Simulation summary

## CaY2Cu6 [P6/mmm], neutral Cu interstitial, 27-atom cell, from the pure elements
r2SCAN meta-GGA results
formation energy: 0.71 eV

## Te4Ti3 [C2/m], neutral Ti monovacancy (V(Ti)), site 2a at 0 0 0, Ti-rich
r2SCAN+rVV10 results
formation energy: 1.11 eV

## Mg5O8Zn3 [P2/m], neutral O monovacancy (V(O)) (site 4 of 4), 32-atom cell, from the pure elements
vdW-DF2 results
remark: doubtful: it includes the strain energy of another functional's geometry
formation energy: 6.08 eV

## AlH4KO14P4 [P-1], neutral H monovacancy (V(H)), site 2i at 0.31 1.0 0.62, H-rich
r2SCAN+rVV10 results
formation energy: 3.16 eV

## CuGaP4Si2 [I-42m], neutral Cu monovacancy (V(Cu)), Cu-rich
r2SCAN meta-GGA results
formation energy: 1.49 eV

## AlGa2N3 [P-4m2], neutral Ga monovacancy (V(Ga)) (site 3 of 3), 48-atom cell, from the pure elements
OFR2 results
remark: doubtful: it includes the strain energy of another functional's geometry
formation energy: 7.11 eV

## NbPtRhRu [Pmmm], neutral Rh monovacancy (V(Rh)), 32-atom cell, from the pure elements
DFT (PBEsol) results
formation energy: 2.96 eV

## Ag6TaNbS8 [P-4m2], neutral Ag vacancy (site 3 of 3), 32-atom cell, from the pure elements
r2SCAN meta-GGA results
formation energy: 1.11 eV